{"compound": "GdNi4Sn", "space_group": "Cmmm", "method": "HSE12", "remark": "doubtful", "unit cell volume [Å³]": 194.9, "number of atoms in the cell": 12, "volume per atom [Å³]": 16.24}
{"compound": "CoInSn4", "space_group": "P4/mmm", "method": "LDA", "unit-cell volume [Å³]": 139.8, "number of formula units Z": 1}
{"compound": "FeCoB8", "space_group": "Fdd2", "method": "r2SCAN", "unit-cell volume [Å³]": 572.8, "number of formula units Z": 8, "volume per atom [Å³]": 7.160}
{"compound": "CaCl2", "space_group": "Fm-3m", "method": "PBEsol", "cell volume V [Å³]": 291.3, "number of atoms in the cell": 12}
{"compound": "ZrMoRu2N2", "space_group": "P4mm", "method": "PBEsol", "volume of the unit cell (6 atoms) [Å³]": 75.36}
{"compound": "GeAl2ZrO6", "space_group": "P-3m1", "method": "r2SCAN", "unit cell volume [Å³]": 113.3, "number of atoms in the cell": 10}
{"compound": "LaY3", "space_group": "Pm-3m", "method": "PET-OMAD-S (machine-learned potential)", "cell volume V (4 atoms) [Å³]": 127.6}
{"compound": "Li3AgB4", "space_group": "P-6m2", "method": "r2SCAN+rVV10", "unit-cell volume (Z = 1) [Å³]": 84.40}
{"compound": "CaScGa2Al2", "space_group": "P-3m1", "method": "r2SCAN", "unit-cell volume (6 atoms) [Å³]": 120.4, "volume per atom [Å³]": 20.06}
{"compound": "InGaCr2O6", "space_group": "R3", "method": "r2SCAN+U", "unit cell volume (hexagonal axes) [Å³]": 312.0, "number of atoms in the cell": 30}
{"compound": "FeCuC", "space_group": "P-1", "method": "r2SCAN", "conventional cell volume (Z = 12) [Å³]": 404.3}
{"compound": "Co13Ir3", "space_group": "P4/mmm", "method": "PBEsol", "remark": "doubtful: it relaxed to a cell whose proportions differ from the given one's by over 8%", "cell volume (Z = 1) [Å³]": 183.0}
{"compound": "V5Pt3", "space_group": "P-4m2", "method": "r2SCAN-L", "conventional cell volume [Å³]": 113.4, "number of atoms in the cell": 8}
{"compound": "cubic perovskite BaSiO3", "method": "HSE06", "volume of the unit cell (5 atoms) [Å³]": 53.78}
{"compound": "TiCrSe2", "space_group": "P-3m1", "method": "PBEsol", "unit cell volume [Å³]": 67.21, "number of formula units Z": 1, "volume per atom [Å³]": 16.80}
{"compound": "t-Te", "method": "PBE+D3", "conventional cell volume [Å³]": 98.80, "number of atoms in the cell": 3}
{"compound": "Pd2Zn3", "space_group": "R-3m", "method": "HSE06", "cell volume V (hexagonal axes) [Å³]": 216.0, "number of formula units Z": 3}
{"compound": "Hf2TiSSe5", "space_group": "P1", "method": "r2SCAN+D3(BJ)", "volume of the unit cell [Å³]": 212.4, "number of atoms in the cell": 9}
{"compound": "SnGeSe4", "space_group": "I-4", "method": "MS2", "unit cell volume [Å³]": 366.0, "number of formula units Z": 2}
{"compound": "La4CoN", "space_group": "C2/m", "method": "r2SCAN+rVV10", "volume of the conventional unit cell [Å³]": 336.8, "number of formula units Z": 2, "volume per atom [Å³]": 28.07}
{"compound": "LaCoSi", "space_group": "I41md", "method": "rev-vdW-DF2", "volume of the unit cell (Z = 4) [Å³]": 238.5, "volume per atom [Å³]": 19.88}
{"compound": "ZnAlON", "space_group": "Pna2_1", "method": "r2SCANh", "volume of the unit cell [Å³]": 176.0, "number of atoms in the cell": 16, "volume per atom [Å³]": 11.00}
{"compound": "CuTaS3", "space_group": "P2_1/m", "method": "r2SCAN", "cell volume V [Å³]": 410.6, "number of atoms in the cell": 20, "volume per atom [Å³]": 20.53}
{"compound": "CoAlO3", "space_group": "C2/m", "method": "r2SCAN+U", "unit cell volume [Å³]": 186.4, "number of formula units Z": 4}